- CsFe2As2 (space group #139): r2SCAN meta-GGA bulk elastic modulus 35 GPa
- ZrCuZn11 (space group #12): r2SCAN meta-GGA ρλ figure of merit along the worst transport axis 27.4 ×10⁻¹⁶ Ω m²
- HP3-SiS2: HSE06+BSE lowest direct exciton binding energy 0.438 eV, first bright exciton energy EX 4.002 eV, refractive index at 589 nm including excitonic effects 2.420
- Fm-3m ZrC(100) on Pmc21 AlInN2(010) [wurtzite (10-10)]: r²SCAN+rVV10 closest atomic contact across the interface 2.25 Å, dipole-induced potential shift at the interface -0.167 eV
- RbKHgO (space group Imm2): r²SCAN+rVV10 calculated minimum direct energy gap 1.34 eV, calculated band-gap energy (incl. SOC) 0.86 eV
- FeAs4 (space group #20), silicon on the arsenic site (Si_As), Wyckoff position 8c at (0.22, 0.48, 0.7), growth conditions giving the defect its lowest formation energy: r²SCAN with HSE06 band edges formation energy ΔEf with the Fermi level at the center of the bandgap 0.35 eV
- Na2Ag2PuSe4 (space group C2/m): r2SCAN meta-GGA energy above the ground-state hull 13 meV per atom, cohesive energy per atom 3.43 eV per atom, density 6.24 g/cm3, formation enthalpy with spin-orbit coupling -1.076 eV per atom
- CaCrP2O7 (space group P-1), (100) surface, ending in O over O: r²SCAN+U calculated band gap energy at the crystal face 1.81 eV
- Sr3NiPtO6 (space group #167): r²SCAN+U shifted to the HSE06 gap refractive index in the long-wavelength limit 2.06, ε∞ 4.24, n at 589 nm 2.11, Δn(λ → ∞) 0.094, birefringence at 589 nm 0.106, Abbe number Vd 30
- CuTaS3 (space group Pnma), at 600 K: r2SCAN meta-GGA a-axis lattice thermal conductivity of a single 100 nm grain 1.0 W/m-K, lattice thermal conductivity κL of an individual 100 nm crystallite along the b axis 4.7 W/m-K, lattice thermal conductivity along the c axis within a single 100 nm grain 1.0 W/m-K
- CoNi2InSb (space group P-6m2): r2SCAN meta-GGA calculated bandgap 0.00 eV
- HgGa4As4S (space group #160): r2SCAN meta-GGA frequency of the strongest IR mode 262 cm⁻¹, integrated intensity of the strongest infrared absorption band 1046 km/mol, total IR intensity 2566 km/mol, highest polar longitudinal optical phonon frequency 373 cm⁻¹